revPBE predicts that spinel V2FeO4 has a unit-cell volume of 608.2 Å³ and a number of formula units Z of 8.
r²SCAN predicts that yellow TlI has a conventional cell volume of 321.3 Å³ and a number of formula units Z of 4.
GGA-PBE gives cubic PdCl2 [Im-3m] a conventional cell volume of 1292 Å³ and a number of atoms in the cell of 36.
vdW-DF predicts that orthorhombic SnMg2Cs4Si [Amm2] has a conventional cell volume of 759.3 Å³ and a number of atoms in the cell of 16.
r²SCAN predicts that hexagonal Sn2Al3AuCa3 [P-62m] has a conventional cell volume of 207.3 Å³ and a number of atoms in the cell of 9.
r²SCAN predicts that hexagonal Al9Pt2Sr [P6/mmm] has a unit cell volume (Z = 1) of 230.5 Å³ and a volume per atom of 19.21 Å³.
r²SCAN predicts that In2AlGaSe4 [C2] has a unit cell volume of 435.8 Å³, a number of formula units Z of 2 and a volume per atom of 27.24 Å³.
r²SCAN predicts that monoclinic AlScBr6 [C2] has a conventional cell volume of 487.7 Å³ and a number of atoms in the cell of 16.
HSE gives NbCd2 [P6/mmm] a volume of the conventional unit cell (3 atoms) of 58.43 Å³.
r²SCAN predicts that monoclinic Au2PtSr8 [C2/m] has a cell volume V (22 atoms) of 923.3 Å³ and a volume per atom of 41.97 Å³.
r2SCAN+rVV10 gives trigonal Cd5TeSe4 [P3m1] a unit cell volume of 591.6 Å³, a number of atoms in the cell of 20 and a volume per atom of 29.58 Å³.
r²SCAN predicts that orthorhombic AlTiO3 [Pnma] has a cell volume V of 179.0 Å³, a number of formula units Z of 4 and a volume per atom of 8.950 Å³.